* chalcopyrite MgSnAs2: r²SCAN and r²SCAN+rVV10 (remark: signs depend on the cell's orientation) electronic contribution to the electro-optic coefficient r63 -4.89 pm/V, electronic contribution to the electro-optic coefficient r41 -4.53 pm/V
* Sr4GeTe5 (I4): r²SCAN and r²SCAN+rVV10 (remark: signs depend on the cell's orientation) electronic contribution to the electro-optic coefficient r51 -1.10 pm/V, electronic contribution to the electro-optic coefficient r33 -3.37 pm/V, electronic contribution to the electro-optic coefficient r13 -0.99 pm/V, electronic contribution to the electro-optic coefficient r41 0.00 pm/V
* orthorhombic CsSmGeS4 (P212121): r²SCAN and r²SCAN+rVV10 (remark: signs depend on the cell's orientation) electronic contribution to the electro-optic coefficient r52 -0.11 pm/V, electronic contribution to the electro-optic coefficient r41 -0.12 pm/V, electronic contribution to the electro-optic coefficient r63 -0.09 pm/V
* monoclinic Ca2YSbO6 (Pc): r²SCAN (remark: signs depend on the cell's orientation) electronic contribution to the electro-optic coefficient r23 -0.34 pm/V, electronic contribution to the electro-optic coefficient r11 -0.35 pm/V, electronic contribution to the electro-optic coefficient r13 0.25 pm/V, electronic contribution to the electro-optic coefficient r21 0.19 pm/V, electronic contribution to the electro-optic coefficient r42 -0.35 pm/V, electronic contribution to the electro-optic coefficient r31 0.15 pm/V